Computed values

| compound | symmetry | functional | result |
|---|---|---|---|
| Ba2InSe4 | P2_1/m | r2SCAN+rVV10 | nearest-neighbour bond length d(In–Se) 2.54 Å; nearest-neighbour bond length d(Ba–Se) 3.28 Å |
| LaAgTe | P4/nmm | PET-OMat-S (machine-learned potential) | min. optical phonon freq. at Γ (imag. as negative) 36.15 1/cm |